Simulation summary

Task: estimate the r²SCAN+U result for LiV2F6 [P42/mnm].
Answer: C11 115 GPa, C12 82.9 GPa, C13 60.1 GPa, C33 164 GPa, C44 38.8 GPa and C66 74.7 GPa